First-principles data

Within PET-OMat-S (machine-learned potential), the Ba-Ni compound BaNi₃ in No. 166 (+2% uniaxial strain along [0001], other dimensions held) is found to have a lowest optical phonon at the zone centre (negative if imaginary) of 47.80 cm⁻¹.
Within PBEsol, kesterite Ag₂ZnSnTe₄ (+2.25% biaxial strain in the (001) plane) is found to have a lowest optical phonon at the zone centre (negative if imaginary) of 29.95 cm⁻¹.
Within EAM (force field), the Mo-Pd compound MoPd₃ in No. 166 is found to have a lowest optical phonon at the zone centre (negative if imaginary) of 52.74 cm⁻¹.
Zn₂OSe in No. 156 (at 1 GPa) was studied in LDA, where its lowest optical phonon at the zone centre (negative if imaginary) equals 50.59 cm⁻¹.
Within PBEsol, NiAs-type AuSn (+1.2% biaxial strain in the (0001) plane) is found to have a lowest optical phonon at the zone centre (negative if imaginary) of 47.76 cm⁻¹.
magnesium copper gallium selenide (Mg₂CuGaSe₄) in No. 121 (+1.6% uniaxial strain along [110]) was studied in r2SCAN, where its lowest optical phonon at the zone centre (negative if imaginary) equals 67.04 cm⁻¹, its mean electronic relative permittivity equals 6.142 and its long-wavelength refractive index (mean over directions) equals 2.478.
YScCu2Ga2 in P-3m1 (at 3 GPa) was studied in HSEsol, where its lowest optical phonon at the zone centre (negative if imaginary) equals 96.20 cm⁻¹.
sodium terbium oxide (NaTbO₂) in No. 141 (+1% biaxial strain in the (001) plane, other dimensions held) was studied in r2SCAN, where its lowest optical phonon at the zone centre (negative if imaginary) equals 81.90 cm⁻¹.